When Ba$_3$Ti$_2$TaO$_9$ (P-3m1, #164) is calculated with HSE06, the computed E$_g$ (one spin channel) is 3.99 eV. When a platinum diselenide/MoTeS heterobilayer is calculated with r2SCAN+rVV10 with HSE06 band edges, the conduction band offset E$_c$(PtSe$_2$) − E$_c$(MoTeS) is 0.588 eV. When C15H13NO5 (P1) is calculated with r2SCAN+rVV10, the formation energy per atom is -0.21 eV atom⁻¹. When the (La$_{Zr}$–Ga$_{Hf}$) defect complex in ordered Hf$_{0.5}$Zr$_{0.5}$O$_2$ (Pc, #7) (modeled as an ordered alloy) is calculated with HSE06, the total magnetization for charge state q = -2 is 0 μ_B.